- ZrV4W [F-43m]: r2SCAN interband imaginary permittivity ε″ at 3 eV 17, interband imaginary permittivity ε″ at 5 eV 14
- Mn2LaSi2 [I4/mmm, no. 139]: r2SCAN interband imaginary permittivity ε″ at 3 eV 14, interband imaginary permittivity ε″ at 5 eV 10
- ScRu2B3 [Cmcm]: r2SCAN interband imaginary permittivity ε″ at 3 eV 24, interband imaginary permittivity ε″ at 5 eV 10
- AgNi5Sc6 [Cmmm, no. 65]: r2SCAN interband imaginary permittivity ε″ at 3 eV 11, interband imaginary permittivity ε″ at 5 eV 8.9